First-principles data

V₃AsO₉ (Cc) was studied in r2SCAN, where its hole effective mass at 2° from the c axis equals 2.0 mₑ, its b-axis hole effective mass equals 3.9 mₑ and its effective hole mass along a direction tilted 2° from the normal to the b–c plane equals 32 mₑ.